At the DFT (r2SCAN) level, CaCo2N2 (space group #71) shows a maximum local magnetic moment of 0.83 μB and an absolute DOS spin polarization at EF of 22 %.